Task: estimate the r2SCAN result for Mg3HfZr2Ir3In3 [Imm2].
Answer: volume of the conventional unit cell 428.6 Å³, number of formula units Z 2 and volume per atom 17.86 Å³

Q: What does PBEsol give for SrPt2SnGe [P4/nmm]?
A: The volume of the conventional unit cell is 208.4 Å³, the number of atoms in the cell is 10 and the volume per atom is 20.84 Å³.

Task: estimate the r2SCAN result for the W-Fe-Co-Ga compound WFeCo4Ga2 [I4_1/amd].
Answer: volume of the conventional unit cell (32 atoms) 385.6 Å³

Q: What does MACE-MPA-0 (machine-learned potential) give for zinc indium oxide (Zn2In2O5) [R3m]?
A: The volume of the conventional unit cell (hexagonal axes, 27 atoms) is 364.4 Å³.

Task: estimate the PBEsol result for zirconium titanium nitride (Zr2TiN) [P6_3/mmc].
Answer: volume of the conventional unit cell (8 atoms) 130.7 Å³

Q: What does PBEsol give for ordered In0.75Ga0.25As [R3m]?
A: The volume of the conventional unit cell (hexagonal axes) is 644.9 Å³, the number of atoms in the cell is 24 and the volume per atom is 26.87 Å³.

Task: estimate the PBEsol result for the Ti-Nb-Bi compound Ti6NbBi [Amm2].
Answer: volume of the conventional unit cell (16 atoms) 280.3 Å³ and volume per atom 17.52 Å³

Task: estimate the r2SCAN result for PtRhCu2 [Fm-3m].
Answer: volume of the conventional unit cell (16 atoms) 212.1 Å³ and volume per atom 13.25 Å³